Simulation summary

Crystal; Symmetry; System; Theory; Remark; Result
gold monosulfide (AuS); P63/mmc, No. 194; -; rev-vdW-DF2; -; calculated bandgap 0.00 eV
Ba2SrGa2Al3; P63/mmc; -; r2SCAN meta-GGA; -; cell volume per atom 27.6 Å³ per atom
LaMn7O12; Im-3; -; r2SCAN meta-GGA; -; cell volume per atom 10.4 Å³ per atom
intermetallic YMgGa3; Cmcm, No. 63; -; r2SCAN with the coupling to phonons; -; electronic heat capacity coefficient calculated with r2SCAN, after any correction for spin-orbit interaction 6.66 mJ/(mol K²)
Bi4Te3S3; Cm, No. 8; (40-1)-oriented surface; r2SCAN+rVV10; -; surface energy 0.35 J/m^2
amorphous B38Ni50Ta12 alloy; -; -; r2SCAN meta-GGA; "a learned potential made the glass; this method failed its lab check"; thermal conductivity κ at 600 K 8.76 W/(m·K)
intermetallic SrCoGa4; Pmma, No. 51; -; r2SCAN meta-GGA; -; "ε2 at 3 eV excluding the intraband (Drude) term 16; ε2 at 5 eV excluding the intraband (Drude) term 8.4"
a-GeO2-TiO2-Nb2O5-HfO2 (29.8 mol% TiO2, 13.3 mol% HfO2 and 10.5 mol% Nb2O5, balance GeO2); -; -; r2SCAN+rVV10; a learned potential made the glass; "vibrational specific heat (harmonic, T = 500 K) 0.577 J/g·K; vibrational specific heat (harmonic, T = 600 K) 0.600 J/g·K"
intermetallic TaVRuAl; F-43m, No. 216; 99Ru Mössbauer parameters; r2SCAN meta-GGA; -; "δ(Ru) relative to metallic Ru -0.14 mm/s; e²qQ for Ru 0.00 mm/s"
Na2SrCaHg2Bi2; I-42d, No. 122; -; r2SCAN+rVV10; -; cell volume per atom 28.7 Å³ per atom
Fm-3m KH(100) on Pm-3m BaSnO3(100), fit 3; -; -; r2SCAN+rVV10 with HSE06 band edges; -; "VBO (KH − BaSnO3) -0.216 eV; CBO (KH − BaSnO3) 1.71 eV"
praseodymium cobalt iodide Pr2Co2I; P63/mmc, No. 194; -; r2SCAN+rVV10; -; "abs. cross section per particle volume (small sphere in water, 400–700 nm) 17 μm²/μm³; abs. cross section per particle volume (small sphere in water, 700–1350 nm) 6.2 μm²/μm³"
orthorhombic Ag3Sn (001)/matlockite-type BaHCl (001); -; -; r2SCAN+rVV10; -; "closest atomic contact across the interface 2.87 Å; interfacial dipole shift 0.14 eV"
Ba5Re3O15Cl; P63cm, No. 185; -; r2SCAN meta-GGA; -; "EFG Vzz (Re) 44.0 ×10²¹ V/m²; ηQ(Re) 0.00; abs(CQ) for Re 2065 MHz; highest ν_NQR(Re) 619 MHz; EFG Vzz (Cl) 0.08 ×10²¹ V/m²; ηQ(Cl) 0.00"
intermetallic RuNiGaMg; Pmmm, No. 47; -; optB86b-vdW; -; cell volume per atom 13.4 Å³ per atom
rubidium thallium neptunium chloride RbTl2NpCl8; P2/m, No. 10; -; r2SCAN+rVV10; -; Fermi-level density of states 0.16 per eV per atom